Computed values

compound & space group & theory & result \\
\hline
BaScO2F & P4/mmm & DFT (r2SCAN) & conduction-band Fröhlich electron–phonon coupling constant 3.78; conduction-band polaron binding energy 223 meV; Fröhlich α (holes) 5.34; E$_b$ (hole polaron) 307 meV; mean energy of the longitudinal polar phonons 55 meV \\
SrPdGe & P21/c & hybrid DFT (HSE06) & theoretical E$_g$ 0.00 eV \\
PdCr2O6 & Pnnm & r2SCAN+U & average on-site IFC (Pd) 623 N/m; average on-site IFC (Cr) 357 N/m; average on-site IFC (O) 238 N/m \\
Tl$_2$ReBr$_2$F$_4$ & C2/m, No. 12 & hybrid DFT (HSE06) & theoretical E$_g$ 3.15 eV \\